Computed values

compound & space group & case & functional & result & observed \\
\hline
HgGa2S2Se2 & C2 & +1.5% shear strain between [100] and [010] & DFT-PBEsol & lowest ω$_{opt}$(Γ) (< 0 if imaginary) 48.85 cm^-1 & - \\
MnAl (manganese aluminum) & No. 221 & (110)-plane biaxial strain: +1.6% & DFT-HSE06 & lowest ω$_{opt}$(Γ) (< 0 if imaginary) 259.7 cm^-1 & - \\
FrAgCu$_2$Se$_2$ & No. 12 & (010)-plane biaxial strain: +2% & DFT-PBEsol & lowest ω$_{opt}$(Γ) (< 0 if imaginary) 35.81 cm^-1; mean clamped-ion dielectric constant 5.379; static refractive index n(0) averaged over directions 2.319 & - \\
BaTiSe$_3$ (barium titanium selenide) & No. 99 & - & MACE-MPA-0 (machine-learned potential) & lowest ω$_{opt}$(Γ) (< 0 if imaginary) -42.73 cm^-1 & - \\
Ta3Nb3As3Sb2P & C2 & -0.75% biaxial strain in the (001) plane & DFT-PBEsol & lowest ω$_{opt}$(Γ) (< 0 if imaginary) 82.67 cm^-1 & - \\
B$_3$N$_2$P & No. 21 & - & DFT-PBEsol & lowest ω$_{opt}$(Γ) (< 0 if imaginary) 358.5 cm^-1 & - \\
cubic Laves phase NbCr$_2$ & - & - & PET-OMat-S (machine-learned potential) & lowest ω$_{opt}$(Γ) (< 0 if imaginary) 189.4 cm^-1 & - \\
GeAs$_2$S$_4$ & No. 166 & - & rVV10 & lowest ω$_{opt}$(Γ) (< 0 if imaginary) -87.09 cm^-1 & - \\
LuCoZn & No. 74 & - & DFT-PBEsol & lowest ω$_{opt}$(Γ) (< 0 if imaginary) 68.64 cm^-1 & - \\
NiAgPb4 & P4/mmm & - & DFT-r2SCAN & lowest ω$_{opt}$(Γ) (< 0 if imaginary) 21.28 cm^-1 & - \\
high-pressure clinoenstatite (MgSiO3) & C2/c & -1.5% biaxial strain in the (001) plane & DFT-HSE06 & lowest ω$_{opt}$(Γ) (< 0 if imaginary) 168.8 cm^-1 & - \\
Cs2Sr2PBi & P4mm & +3% biaxial strain in the (100) plane, other dimensions held & DFT-PBEsol & lowest ω$_{opt}$(Γ) (< 0 if imaginary) 17.80 cm^-1 & - \\
Sr3CaCl8 & I4/mmm & - & DFT-HSE06 & lowest ω$_{opt}$(Γ) (< 0 if imaginary) 24.75 cm^-1 & - \\
MgHg4S4Se & R3m & - & DFT-r2SCAN & lowest ω$_{opt}$(Γ) (< 0 if imaginary) 18.39 cm^-1 & - \\
hexagonal diamond elemental silicon & - & - & PET-OMat-S (machine-learned potential) & lowest ω$_{opt}$(Γ) (< 0 if imaginary) 115.7 cm^-1; average lattice thermal conductivity at 300 K 109.1 W m⁻¹ K⁻¹; κ$_{ph}$(300 K) perpendicular to the c axis 112.6 W m⁻¹ K⁻¹; phonon thermal conductivity along the c-axis at 300 K 102.2 W m⁻¹ K⁻¹; average lattice thermal conductivity of the isotopically pure crystal at 300 K 115.1 W m⁻¹ K⁻¹ & Si (Fd-3m): thermal conductivity = 145 W/(m K); Si (diamond cubic, Fd-3m): thermal conductivity = 150 W/(m K) (300 K) \\
Cs$_3$TaS$_2$Se$_2$ & No. 42 & (001)-plane biaxial strain: -1% & DFT-r2SCAN & lowest ω$_{opt}$(Γ) (< 0 if imaginary) 34.14 cm^-1 & - \\